Calculated properties

Task: estimate the DFT (PBE) result for cubic CoCu3 (space group Pm-3m).
Answer: cell volume (4 atoms) 47.02 Å³

Task: estimate the rev-vdW-DF2 result for tetragonal AgGaPdPt (space group I4/mmm).
Answer: unit cell volume (16 atoms) 249.3 Å³

Task: estimate the r2SCAN-L result for AuSn2 (space group R-3m).
Answer: volume of the conventional unit cell (hexagonal axes, Z = 3) 233.4 Å³

Q: What does DFT (r2SCAN) give for monoclinic C6Ge6Si3Sn (space group Pm)?
A: The unit cell volume is 225.6 Å³ and the number of atoms in the cell is 16.

Task: estimate the DFT (PBE) result for hexagonal Pt6Si2Ti (space group P-6).
Answer: cell volume V (Z = 1) 137.8 Å³ and volume per atom 15.31 Å³

Q: What does hybrid DFT (HSE06) give for monoclinic Li2MgSe2SnTe2 (space group C2)?
A: The unit cell volume (Z = 2) is 460.7 Å³.

Task: estimate the DFT (r2SCAN) result for rhombohedral Co3S8V3 (space group R-3m).
Answer: unit cell volume (hexagonal axes, 42 atoms) 707.3 Å³

Task: estimate the r2SCAN+D3(BJ) result for Sr2TeI2 (space group P-3m1).
Answer: unit-cell volume 210.9 Å³ and number of formula units Z 1